First-principles data

According to DFT-r2SCAN, Ru2GeSi in P21 has a cell volume V (8 atoms) of 109.6 Å³.

According to PET-OMat-S (machine-learned potential), Ti3Rh6Fe2Co in C2/m has a cell volume V (24 atoms) of 328.9 Å³ and a volume per atom of 13.71 Å³.

According to DFT (LDA), ordered Ba$_{0.75}$Sr$_{0.25}$C$_{2}$ in C2 has a cell volume V (24 atoms) of 504.5 Å³.

According to rVV10, ScSb$_{3}$Se$_{4}$Te$_{2}$ in Pm has a cell volume V (Z = 1) of 293.7 Å³.

At the MACE-MPA-0 (machine-learned potential) level, GaSc$_{2}$Y$_{3}$N$_{6}$ in Pmm2 shows a cell volume V (12 atoms) of 155.5 Å³ and a volume per atom of 12.96 Å³.

According to DFT-HSE06, Sc$_{2}$O$_{3}$ in P$\bar{3}$m1 has a cell volume V (5 atoms) of 54.75 Å³.

At the DFT-r2SCAN level, Zr6CO in R32 shows a cell volume V (hexagonal axes, Z = 6) of 892.3 Å³.

At the DFT-r2SCAN level, MoSr$_{3}$Te$_{5}$ in P2$_{1}$/m shows a cell volume V (Z = 8) of 2476 Å³.

At the DFT-PBEsol level, Au$_{2}$PdLa in R3m shows a cell volume V (hexagonal axes) of 257.4 Å³ and a number of atoms in the cell of 12.

According to DFT-r2SCAN, Mo$_{3}$Ag$_{2}$OSe$_{6}$ in P$\bar{6}$2m has a cell volume V of 234.6 Å³ and a number of formula units Z of 1.

At the DFT-PBEsol level, PtPd$_{4}$Mn in C2/m (remark: not the ground state) shows a cell volume V (Z = 2) of 173.8 Å³.

At the DFT-r2SCAN level, BiMgO3 in Pnma shows a cell volume V of 237.8 Å³ and a number of formula units Z of 4.